Calculated properties

Calculations on an AlInAs₂(100) (P4̄m2) [zincblende (110)]/AlInP₂(112) (P4̄m2) [zincblende (110)] stack, coincidence cell 4 with r2SCAN+rVV10 (remark: not checked against measurements) yield a valence band step from AlInP₂ to AlInAs₂ of 0.51 eV and a conduction band step from AlInP₂ to AlInAs₂ of -0.16 eV.
Calculations on an InSb(110) (F4̄3m)/Li₂S(110) (Fm3̄m) stack with r2SCAN+rVV10 with HSE06 band edges yield a valence band step from Li₂S to InSb of 1.95 eV and a conduction band step from Li₂S to InSb of -2.29 eV.
Calculations on P63/mmc BN(0001) on Pm-3m BaZrO3(100) with r2SCAN+rVV10 with HSE06 band edges yield a valence band step from BaZrO₃ to BN of -0.51 eV and a conduction band step from BaZrO₃ to BN of 0.33 eV.
With r2SCAN+rVV10 with HSE06 band edges, we obtain for a ZrSiO₄(110) (I4₁/amd)/BaSb₂O₆(112̄0) (P3̄1m) stack a valence band step from BaSb₂O₆ to ZrSiO₄ of -0.301 eV and a conduction band step from BaSb₂O₆ to ZrSiO₄ of 1.32 eV.
With r2SCAN+rVV10 with HSE06 band edges, we obtain for a SiS₂(100) (Ibam)/YOF(0001) (R3̄m) stack a valence band step from YOF to SiS₂ of 0.50 eV and a conduction band step from YOF to SiS₂ of -2.28 eV.
Calculations on P63/mmc BaAgSb(0001) on P63/mmc InSe(0001) with r2SCAN+rVV10 with HSE06 band edges yield a valence band step from InSe to BaAgSb of 1.17 eV and a conduction band step from InSe to BaAgSb of 0.41 eV.
Calculations on an In₂S₃(001) (I4₁/amd)/BaSe₃(001) (P4̄2₁m) stack with r2SCAN+rVV10 with HSE06 band edges yield a valence band step from BaSe₃ to In₂S₃ of 0.30 eV and a conduction band step from BaSe₃ to In₂S₃ of 0.37 eV.
Calculations on a MoTe₂(0001) (P6₃/mmc)/ScN(100) (Fm3̄m) stack with r2SCAN+rVV10 with HSE06 band edges yield a valence band step from ScN to MoTe₂ of -0.626 eV and a conduction band step from ScN to MoTe₂ of -0.341 eV.
Calculations on a Na₂Se(110) (Fm3̄m)/CuInS₂(110) (I4̄2d) stack with r2SCAN+rVV10 with HSE06 band edges yield a valence band step from CuInS₂ to Na₂Se of -0.795 eV and a conduction band step from CuInS₂ to Na₂Se of 0.964 eV.
With r2SCAN+rVV10 with HSE06 band edges, we obtain for Pnma SrHfO3(010) on P4/nmm ThOS(001) a valence band step from ThOS to SrHfO₃ of -0.258 eV and a conduction band step from ThOS to SrHfO₃ of 3.64 eV.
Calculations on a SiC(110) (F4̄3m)/CaO₂(001) (I4/mmm) stack with r2SCAN+rVV10 with HSE06 band edges yield a valence band step from CaO₂ to SiC of 0.64 eV and a conduction band step from CaO₂ to SiC of -2.24 eV.
With r2SCAN+rVV10 with HSE06 band edges, we obtain for a CuGaSe₂(110) (I4̄2d)/BP(110) (F4̄3m) stack a valence band step from BP to CuGaSe₂ of -0.177 eV and a conduction band step from BP to CuGaSe₂ of -0.764 eV.
Calculations on a RbTbSe₂(101̄4) (R3̄m)/SnSe(100) (Pnma) stack with r2SCAN+rVV10 with HSE06 band edges (remark: 4f levels left out) yield a valence band step from SnSe to RbTbSe₂ of -0.62 eV and a conduction band step from SnSe to RbTbSe₂ of 0.94 eV.
Calculations on a CaCl₂(100) (Pnnm)/BP(100) (F4̄3m) stack with r2SCAN+rVV10 with HSE06 band edges yield a valence band step from BP to CaCl₂ of -2.99 eV and a conduction band step from BP to CaCl₂ of 2.10 eV.
With r2SCAN+rVV10 with HSE06 band edges, we obtain for a CaO(100) (Fm3̄m)/MgF₂(100) (P4₂/mnm) stack a valence band step from MgF₂ to CaO of 5.06 eV and a conduction band step from MgF₂ to CaO of 0.735 eV.
Calculations on a GaPO₄(0001) (P3₁21)/Al₂O₃(0001) (R3̄c) stack with r2SCAN+rVV10 with HSE06 band edges yield a valence band step from Al₂O₃ to GaPO₄ of -0.931 eV and a conduction band step from Al₂O₃ to GaPO₄ of -2.41 eV.
Calculations on a Li₂S(111) (Fm3̄m)/Sr₂NBr(0001) (R3̄m) stack with r2SCAN+rVV10 with HSE06 band edges yield a valence band step from Sr₂NBr to Li₂S of 0.64 eV and a conduction band step from Sr₂NBr to Li₂S of 2.09 eV.
With HSE, we obtain for a CuGaS₂(110) (I4̄2d)/Si(110) (Fd3̄m) stack (remark: not checked against measurements) a valence band step from Si to CuGaS₂ of -0.73 eV.
Calculations on a LaSF(001) (P4/nmm)/Li₃TaO₄(010) (C2/c) stack with r2SCAN+rVV10 with HSE06 band edges yield a valence band step from Li₃TaO₄ to LaSF of 1.01 eV and a conduction band step from Li₃TaO₄ to LaSF of -2.80 eV.
With r2SCAN+rVV10 with HSE06 band edges, we obtain for a BaZnO₂(011̄2) (P3₁21)/Ba₂SnO₄(001) (I4/mmm) stack a valence band step from Ba₂SnO₄ to BaZnO₂ of 0.396 eV and a conduction band step from Ba₂SnO₄ to BaZnO₂ of -0.0450 eV.
With r2SCAN+rVV10 with HSE06 band edges, we obtain for a ZnTe(110) (F4̄3m)/RbLuSe₂(101̄4) (R3̄m) stack a valence band step from RbLuSe₂ to ZnTe of 0.377 eV and a conduction band step from RbLuSe₂ to ZnTe of -0.244 eV.
Calculations on Pca21 PtGeSe(010) on F-43m InAs(100) with r2SCAN+rVV10 with HSE06 band edges yield a valence band step from InAs to PtGeSe of -0.03 eV and a conduction band step from InAs to PtGeSe of 0.58 eV.
With r2SCAN+rVV10, we obtain for an InGaP₂(100) (P4̄m2) [zincblende (110)]/CuInS₂(110) (I4̄2d) stack (remark: not checked against measurements) a valence band step from CuInS₂ to InGaP₂ of -0.23 eV and a conduction band step from CuInS₂ to InGaP₂ of 0.80 eV.
With r2SCAN+rVV10 with HSE06 band edges, we obtain for a CaO(100) (Fm3̄m)/GeTe(100) (Fm3̄m) stack a valence band step from GeTe to CaO of -1.45 eV and a conduction band step from GeTe to CaO of 3.58 eV.